DFT results

AlGa₄PAs₄ (space group No. 160), (0001) plane strained biaxially by -2.25%; GFN1-xTB (tight binding); E_strain 9.859 meV/atom; average in-plane stress (tensile positive) -3.161 GPa
Zn₃CdSe₃Te (space group No. 25), +2.4% axial strain along [010] at fixed cross-section; DFT (LDA); E_strain 4.412 meV/atom; applied uniaxial stress (σ > 0 for tension) 2.358 GPa